DFT results

crystal & symmetry & method & result \\
\hline
wurtzite InSb & - & r²SCAN+D3(BJ) & volume of the conventional unit cell 138.6 Å³; number of atoms in the cell 4 \\
monoclinic ZrSnGeSi$_3$N$_8$ & Pm & MACE-MPA-0 (machine-learned potential) & volume of the conventional unit cell (14 atoms) 179.1 Å³ \\
orthorhombic thallium cadmium iodide TlCdI$_3$ & Cmcm & PET-MAD-S 1.6 (machine-learned potential) & volume of the conventional unit cell (Z = 4) 744.8 Å³; volume per atom 37.24 Å³ \\
CuHg2AlS4 & I-4 & PET-OMAD-S (machine-learned potential) & volume of the conventional unit cell (Z = 2) 340.9 Å³ \\
orthorhombic cesium magnesium tin silicide Cs$_4$Mg$_2$SnSi & Amm2 & PBEsol+D3(BJ) & volume of the conventional unit cell 639.9 Å³; number of atoms in the cell 16 \\
rhombohedral InGaSSe & R3m & r²SCAN+D3(BJ) & volume of the conventional unit cell (hexagonal axes) 304.7 Å³; number of formula units Z 3 \\
Mg3HfZr2Ni6 & Immm & DFT (r2SCAN) & volume of the conventional unit cell 356.4 Å³; number of formula units Z 2 \\
cubic Au-Ag-Cd compound AuAg$_2$Cd & Fm-3m & DFT (r2SCAN) & volume of the conventional unit cell 288.9 Å³; number of formula units Z 4 \\
cubic Y6InBiC2 & Fm-3m & BEEF-vdW & volume of the conventional unit cell (Z = 4) 951.4 Å³ \\
orthorhombic strontium vanadium oxide Sr$_2$V$_2$O$_5$ & Pmmm & DFT-PBEsol & volume of the conventional unit cell (9 atoms) 110.7 Å³ \\
cubic cesium lithium antimonide Cs$_2$LiSb & F-43m & vdW-DF-cx & volume of the conventional unit cell (16 atoms) 588.1 Å³ \\
tetragonal cadmium lead selenide CdPbSe$_2$ & P4/mmm & DFT (LDA) & volume of the conventional unit cell 97.94 Å³; number of atoms in the cell 4 \\
orthorhombic Y$_2$TiO$_3$(O$_2$)$_2$ & Immm & r²SCAN+rVV10 & volume of the conventional unit cell 247.2 Å³; number of formula units Z 2 \\
BaSrTi2O6 & I4mm & MACE-MPA-0 (machine-learned potential) & volume of the conventional unit cell (20 atoms) 257.5 Å³ \\
HfNbCN & I41md & DFT (r2SCAN) & volume of the conventional unit cell 184.6 Å³; number of atoms in the cell 16 \\
tetragonal PrRu2Ga2B & P4/mmm & DFT-PBE & volume of the conventional unit cell 99.06 Å³; number of atoms in the cell 6 \\
orthorhombic Cu$_2$CdSiSe$_2$Te$_2$ & Fmm2 & PBEsol0 & volume of the conventional unit cell 782.6 Å³; number of atoms in the cell 32; volume per atom 24.46 Å³ \\
monoclinic K$_2$Gd$_2$Sb$_2$Se$_9$ & C2/m & r²SCAN+rVV10 & volume of the conventional unit cell 3338 Å³; number of atoms in the cell 120 \\
ZnCd2F2Br4 & I4/mmm & PBEsol+U & volume of the conventional unit cell (18 atoms) 526.8 Å³; volume per atom 29.26 Å³ \\
hexagonal Sc-Fe-Sn compound ScFe$_6$Sn$_6$ & P6/mmm & SevenNet-0 (machine-learned potential) & volume of the conventional unit cell 223.3 Å³; number of formula units Z 1; volume per atom 17.18 Å³ \\
orthorhombic Zn$_8$N$_4$HF$_3$ & C222 & MS1 & volume of the conventional unit cell (Z = 2) 354.2 Å³; volume per atom 11.07 Å³ \\
monoclinic Sc-Sn-Bi compound ScSn$_3$Bi$_5$ & Pm & r²SCAN+rVV10 & volume of the conventional unit cell 284.1 Å³; number of formula units Z 1 \\
rhombohedral bismuth nickel selenide BiNi$_3$Se$_6$ & R-3 & DFT (r2SCAN) & volume of the conventional unit cell (hexagonal axes, 30 atoms) 686.7 Å³ \\
rhombohedral Pt-Ga compound Pt$_2$Ga$_5$ & R-3m & DFT-PBEsol & volume of the conventional unit cell (hexagonal axes) 369.5 Å³; number of atoms in the cell 21; volume per atom 17.59 Å³ \\